Calculations on rhombohedral MgS₇Zn₆ (R3m) with DFT-r2SCAN yield a lowest optical-branch frequency at the BZ center (negative for an imaginary mode) of 34.75 1/cm, an average lattice thermal conductivity at 300 K of 19.82 W/m·K, a basal-plane (⊥ c) lattice thermal conductivity at T = 300 K of 21.50 W/m·K and a direction-averaged lattice contribution to the thermal conductivity at 300 K with every element isotopically pure of 20.95 W/m·K.

Calculations on cubic OSc₆Sn₂ (Fm-3m) with DFT-r2SCAN yield a V/N of 20 Å³/atom.

Calculations on chalcopyrite AgGaS2 (I-42d) with DFT-PBEsol yield a bulk modulus K of 72 GPa. Experimentally, AgGaS2 (I-42d) has a bulk modulus of 67 GPa (chalcopyrite).

Calculations on orthorhombic BaSn₃Te₄ (Cmmm) with r²SCAN+rVV10 (remark: has imaginary modes) yield a most imaginary phonon frequency of -63 1/cm, a max. phonon frequency of 141 1/cm and an ωLO,max at Γ of 140 1/cm.

Calculations on rhombohedral B₂CaO₆Pd (R-3) with DFT-r2SCAN yield a rate of change of the band gap with pressure of 13.7 meV/GPa, a calculated ∂Eg/∂(ln V) of -1.73 eV, a calculated direct band gap deformation potential ∂Eg,dir/∂ln V of -2.29 eV and a bulk modulus B of 126 GPa.

Calculations on Ca vacancy in Ca3MgO4 (Cmmm) (site 2a at 0 0 0, in the growth that favours it most) with r²SCAN with HSE06 band edges (remark: further charges may be stable) yield a formation energy with the Fermi level at midgap of -1.04 eV.

Calculations on tetragonal ordered Cs₀.₂₅Na₀.₇₅Li₃GeO₄ (I4/m) with DFT-r2SCAN yield a max. polar LO freq. of 831 1/cm.

With DFT-r2SCAN, we obtain for LaY(PO4)2 (P-3m1) a shear modulus of elasticity of 41.8 GPa, an elastic modulus of 111 GPa, a negative ratio of transverse to axial strain of 0.33, a D_calc of 4.03 g/cc, a bulk modulus B of 110 GPa and a universal anisotropy index A^U of 2.8.